Calculated properties

P2S2Se in R-3m by HSE06+D3(BJ) → electron effective mass 0.16 electron masses
monoclinic AgHgPuO5 in C2/c, monoclinic by r2SCAN → energy above hull 62 meV/atom, cohesive energy 4.02 eV/atom, density 7.87 g/cm³, formation energy with spin-orbit coupling -1.488 eV/atom
trigonal KGeO6I in P312, trigonal, +1.2% uniaxial deformation along [1-100] by PBEsol0 → computed smallest direct gap 5.730 eV, energy relative to the unstrained cell 1.073 meV/atom, uniaxial stress, positive in tension 2.006 GPa
KLiSnSe2 in C2/m by r2SCAN+rVV10 → mean Bader basin volume (K) 23.4 Å³, mean Bader basin volume (Li) 3.5 Å³, mean Bader basin volume (Sn) 31.7 Å³, mean Bader basin volume (Se) 41.4 Å³
trigonal GaAl5N4P2 in P3m1, trigonal, under 3 GPa by r2SCAN → lowest optical phonon at the zone centre (negative if imaginary) 66.45 cm⁻¹
monoclinic GaCl in C2/m, monoclinic, sheet, number of layers: 1 by rVV10 → cleavage energy 0.24 J/m²
monoclinic K2SrThSe4 in P2/m, monoclinic by r2SCAN+rVV10 shifted to the HSE06 gap → onset of direct absorption at 1 per μm 3.45 eV, computed onset above band gap 0.70 eV, onset of direct absorption at 10 per μm 3.69 eV, direct absorption at 589 nm 0.00 per μm, efficiency of an ideal solar cell 0.5 μm thick by direct absorption 2.2 %
AgIn0.875Ga0.125Se2 in I-42d, tetragonal, random alloy by r2SCAN+rVV10 → formation energy -0.50 eV per atom
cubic MgLaScIn in F-43m, cubic by HSE06 → formation energy -0.37 eV per atom
nickel arsenide (10-10) [P63/mmc]/holmium (0001) [P63/mmc] by r2SCAN+rVV10 → work of separation 3.47 J/m², shortest distance across 2.67 Å, contact potential 1.73 eV
monoclinic Ce4Mn4O11 in Pm, monoclinic by r2SCAN+U → electron density of states mass 1.3 m_e, effective density of conduction states at 300 K 3.9e+19 per cm³, distance to the next conduction band of its spin 0.34 eV, distance to the conduction bottom of the other spin 0.05 eV, hole density of states mass 22 m_e, effective density of valence states at 300 K 2.5e+21 per cm³
cubic Pt6ZnIn in Fm-3m, cubic by r2SCAN → mean energy of a set of vacancies 1.16 eV
orthorhombic Mn6Co5Ru in Immm, orthorhombic by r2SCAN → shear modulus 104 GPa, Young's modulus 266 GPa, Poisson ratio 0.28, density 8.48 g/cm³, hydrostatic bulk modulus 201 GPa, universal anisotropy index 0.43
monoclinic ScCoP in P21/m, monoclinic by r2SCAN → volume 13.7 Å³ per atom
orthorhombic ordered ScGa0.5Al0.5 in Pmma, orthorhombic by r2SCAN → absorption of a small sphere in water (400 to 700 nm) 13 μm²/μm³, absorption of a small sphere in water (700 to 1350 nm) 3.0 μm²/μm³
PtGa2Br8 in C2/m by r2SCAN+SOC → valence spin splitting 0.00 meV, valence spin splitting coefficient α 0.00 eV Å, conduction spin splitting 0.00 meV, conduction spin splitting coefficient α 0.00 eV Å
C10H12N2NiO6S2 in P-1 by r2SCAN+rVV10 → magnetic moment 0.06 μB per atom
Ta2PdNiSi4 in Pm by PBEsol → formation energy -0.41 eV per atom
monoclinic Bi4Ti3O12 in Pc, monoclinic, bismuth self-interstitial, defect formation energy minimized over growth conditions by r2SCAN with HSE06 band edges (remark: From another starting structure this defect rearranged the whole cell, so a lower form exists, its energies are upper limits, and its levels may be wrong) → formation energy with Fermi level at valence band top (charge -1) 9.69 eV
tetragonal Cu2HgO4 in I41/a, tetragonal by r2SCAN → mean linear thermal expansion (100 K) 5.3 ppm/K, mean linear thermal expansion (200 K) 7.9 ppm/K, mean linear thermal expansion (300 K) 9.3 ppm/K, mean linear thermal expansion (400 K) 10.0 ppm/K, mean linear thermal expansion (500 K) 10.4 ppm/K, mean linear thermal expansion (700 K) 10.8 ppm/K
Pb2FeTaO6 in P4/mmm by r2SCAN (remark: not the ground state) → magnetic moment 0.48 μB per atom
NaSbV4O12 in P-1, +3% biaxial strain in the (001) plane by PBEsol → lattice constant a 5.541 Å, lattice constant b 7.374 Å, lattice constant c 7.160 Å, density 3.351 g/cm³, mean distance to the nearest neighbour 1.776 Å, shortest distance from Sb to its first shell of neighbours 2.209 Å
orthorhombic BaSi2, evaluated at temperature T = 600 K by r2SCAN → lattice thermal conductivity 0.78 W/(m K), isotopically pure lattice thermal conductivity 0.78 W/(m K), lattice thermal conductivity in 100 nm grains 0.63 W/(m K), lattice thermal diffusivity 0.57 mm²/s, isochoric heat capacity 1.37 MJ/(m³ K), heat capacity weighted anharmonic linewidth percent of frequency 7.0
MgAg (110) [Pm-3m] contact to gallium selenide (0001) [P-6m2] by r2SCAN+rVV10 with HSE06 band edges (remark: this method failed a lab check: a barrier's change between two metals on one substrate) → electron barrier 0.245 eV, hole barrier 1.54 eV
Sr2RhPd3Ge4 in P-4m2 by r2SCAN → width of hyperbolic range 0.00 eV, mean interband ε2 from 800 to 2500 nm 35
tetragonal Sr2Rh4PdSb3 in P-4m2, tetragonal by r2SCAN (remark: metallic, and in good metals electrons carry most of the heat) → bulk over shear modulus 3.69, longitudinal sound speed 4.24 km/s, transverse sound speed 1.89 km/s, mean sound speed 2.13 km/s, Debye temperature 229 K, minimum lattice thermal conductivity 0.58 W/(m K)
SrNbSbO6 in Cm by HSE06 → computed band gap 4.67 eV
junction between yttrium scandate and KTa0.75Sb0.25O3, strained to LaAl0.5Sc0.5O3 (001) by a dielectric-dependent hybrid+SOC (remark: this method failed a lab check: barrier for electrons) → electron barrier from the first layer into the second -2.981 eV
Ta2CoRh in P4/mmm by r2SCAN → interband ε2 (3 eV) 18, interband ε2 (5 eV) 14
ZrIr3 (100) [Pm-3m]/tungsten disilicide (001) [I4/mmm] by r2SCAN+rVV10 → work of separation 5.90 J/m², shortest distance across 2.25 Å, contact potential 0.51 eV
P63/mmc Zr(0001) on Pbam Bi2Al4O9(010), fit 4 by r2SCAN+rVV10 (remark: this method failed a lab check: work of separation) → work of separation 3.23 J/m²
rhombohedral Lu2MoWN6 in R3, rhombohedral by HSE06 → computed smallest direct gap 2.476 eV, median energy of the optical transitions 4.730 eV